Calculated properties

We ran DFT-r2SCAN on the (010) surface of LaMg2Ni2 (C2/m) (ending in LaMg2Ni2 over LaMg2Ni2) and found that its half the trace of the surface stress tensor (tensile positive) is 1.0 N/m.